DFT results

compound	symmetry	theory	result
Zr2CN	R-3m, No. 166	DFT (LDA)	volume of the conventional unit cell (hexagonal axes, Z = 3) 145.7 Å³; volume per atom 12.14 Å³
Ti2AlN	P63/mmc	DFT (r2SCAN)	volume of the conventional unit cell 104.5 Å³; number of formula units Z 2; volume per atom 13.06 Å³
Hg8S2Se3Te3	Pm, No. 6	DFT (PBEsol)	volume of the conventional unit cell 469.7 Å³; number of formula units Z 1
ordered Al0.5Ga0.5P0.5As0.5	Pm, No. 6	DFT (LDA)	volume of the conventional unit cell 168.2 Å³; number of atoms in the cell 8
Cd5S4Se	R3m, No. 160	SevenNet-l3i5 (machine-learned potential)	volume of the conventional unit cell (hexagonal axes) 807.5 Å³; number of formula units Z 3
HfSi5N8	I-4, No. 82	GFN1-xTB (tight binding)	volume of the conventional unit cell 309.0 Å³; number of atoms in the cell 28
Ga4PAsSb2	Cm, No. 8	MACE-MPA-0 (machine-learned potential)	volume of the conventional unit cell 411.9 Å³; number of formula units Z 2
LaDyAl2O6	Pmn21, No. 31	SCAN	volume of the conventional unit cell 209.8 Å³; number of formula units Z 2